Compound, Method, Remark, Interface separation energy [J/m^2]
I4/mcm Ir3Si(001) on Pca21 ZrO2(100), r²SCAN+rVV10, this method failed a lab check: work of separation, 1.79
P-6m2 MoC(10-10) on F-43m ZnSe(100), r²SCAN+rVV10, this method failed a lab check: work of separation, 1.14